Ba4Ge2SeS7 in P1, on the lattice of Ba4Si2SeS7
functional: r2SCAN
mean nearest-neighbour distance: 2.481 Å
average Ge-site bond length (4 nearest neighbors): 2.225 Å

orthorhombic FeTi2Si2 (iron titanium silicide) in No. 71, +4.5% shear deformation between [001] and [010]
functional: r2SCAN
mean nearest-neighbour distance: 2.365 Å
distance from silicon to the closest atom in its first coordination shell: 2.234 Å
d_max from Si to its first coordination shell: 2.701 Å

tetragonal RbMg4P2Sb in No. 123, at the lattice parameters of RbMg4P2As
functional: r2SCAN
mean nearest-neighbour distance: 2.718 Å
average Sb-site bond length (8 nearest neighbors): 2.872 Å

Sc2ZrNiAu2Al3 in Amm2, (010) surface, 12.5 Å film
functional: r2SCAN
mean nearest-neighbour distance: 2.634 Å
height difference between the highest and lowest nuclei in the film: 10.91 Å
shortest interatomic distance: 2.454 Å

rhombohedral SrCa2Zn2Ga2 intermetallic in No. 166, (11-20) surface plane, film thickness 9.0 Å
functional: r2SCAN
mean nearest-neighbour distance: 2.764 Å
height difference between the highest and lowest nuclei in the film: 7.151 Å
shortest interatomic distance: 2.490 Å

orthorhombic V2WCr3 intermetallic in No. 65, (100) surface plane, film thickness 4.1 Å
functional: r2SCAN
mean nearest-neighbour distance: 2.371 Å
height difference between the highest and lowest nuclei in the film: 2.286 Å
shortest interatomic distance: 2.313 Å

rhombohedral RbYO2 (rubidium yttrium oxide) in No. 166, +2.25% shear deformation between [11-20] and [1-100]
functional: PBEsol
mean nearest-neighbour distance: 2.432 Å
distance from oxygen to the closest atom in its first coordination shell: 2.286 Å
d_max from O to its first coordination shell: 2.313 Å

hexagonal MnNi5 intermetallic in No. 189, (0001) plane strained biaxially by -2.25%, remaining dimensions unchanged
functional: PBEsol
mean nearest-neighbour distance: 2.408 Å
distance from nickel to the closest atom in its first coordination shell: 2.398 Å
d_max from Ni to its first coordination shell: 2.462 Å

tetragonal FeAg9Zn2 intermetallic in No. 123, at the lattice parameters of FePd9Zn2
functional: PBEsol
mean nearest-neighbour distance: 2.712 Å
average Ag-site bond length (12 nearest neighbors): 2.716 Å

gahnite (ZnAl2O4), +1% uniaxial deformation along [110], cell otherwise fixed
functional: HSE06
mean nearest-neighbour distance: 1.921 Å
distance from oxygen to the closest atom in its first coordination shell: 1.914 Å
d_max from O to its first coordination shell: 1.964 Å

Li2NiIn in F-43m, (110) surface, 6.5 Å film
functional: r2SCAN
mean nearest-neighbour distance: 2.561 Å
height difference between the highest and lowest nuclei in the film: 4.699 Å
shortest interatomic distance: 2.404 Å

Zr2N2Te in P63/mmc, +2% biaxial strain in the (0001) plane, other dimensions held
functional: r2SCAN
mean nearest-neighbour distance: 2.339 Å
distance from nitrogen to the closest atom in its first coordination shell: 2.138 Å
d_max from N to its first coordination shell: 2.216 Å

Ga3PAs2 in Cmc21, on the lattice of Al3PAs2
functional: r2SCAN
mean nearest-neighbour distance: 2.399 Å
average Ga-site bond length (4 nearest neighbors): 2.430 Å

trigonal In4Al2As3Bi3 in No. 156, at the lattice parameters of In4Al2As3Sb3
functional: r2SCAN
mean nearest-neighbour distance: 2.650 Å
average Bi-site bond length (4 nearest neighbors): 2.780 Å

rhombohedral LiN3 (lithium nitride) in No. 166, +3.38% shear deformation between [0001] and [1-100]
functional: PBEsol
mean nearest-neighbour distance: 1.435 Å
distance from lithium to the closest atom in its first coordination shell: 2.197 Å
d_max from Li to its first coordination shell: 2.242 Å

tetragonal LuFeNO in No. 123, collinear uudd ordering
functional: PBEsol
mean nearest-neighbour distance: 2.144 Å

orthorhombic CrFCl2 in No. 71, (001) plane strained biaxially by +2%, remaining dimensions unchanged
functional: r²SCAN+rVV10
mean nearest-neighbour distance: 2.153 Å
distance from chromium to the closest atom in its first coordination shell: 1.955 Å
d_max from Cr to its first coordination shell: 1.955 Å

monoclinic SrAgI2Br in No. 5, at the lattice parameters of BaAgI2Br
functional: r2SCAN
mean nearest-neighbour distance: 2.885 Å
average Sr-site bond length (8 nearest neighbors): 3.551 Å

monoclinic Li7Ni3 intermetallic in No. 12, at the lattice parameters of Pd7Ni3
functional: r2SCAN
mean nearest-neighbour distance: 2.514 Å
average Li-site bond length (12 nearest neighbors): 2.715 Å

tetragonal Ge3Si2C in No. 119, (001) plane strained biaxially by +1%, remaining dimensions unchanged
functional: r2SCAN
mean nearest-neighbour distance: 2.255 Å
distance from carbon to the closest atom in its first coordination shell: 2.155 Å
d_max from C to its first coordination shell: 2.155 Å

tetragonal CsCd4Bi3 intermetallic in No. 123, +2.4% uniaxial deformation along [110], cell otherwise fixed
functional: r2SCAN
mean nearest-neighbour distance: 3.133 Å
distance from cadmium to the closest atom in its first coordination shell: 2.976 Å
d_max from Cd to its first coordination shell: 3.831 Å

rhombohedral Al in No. 166
functional: r2SCAN
remark: doubtful: two programs disagree under PBEsol
mean nearest-neighbour distance: 2.611 Å
lattice constant a: 7.100 Å

orthorhombic ZrP2O7 in No. 58, (001) surface plane, film thickness 5.4 Å
functional: r2SCAN
mean nearest-neighbour distance: 1.562 Å
height difference between the highest and lowest nuclei in the film: 6.163 Å
shortest interatomic distance: 1.446 Å

VW8 in I4/mmm, +5.4% shear strain between [100] and [001]
functional: r2SCAN
mean nearest-neighbour distance: 2.669 Å
distance from vanadium to the closest atom in its first coordination shell: 2.664 Å
d_max from V to its first coordination shell: 2.766 Å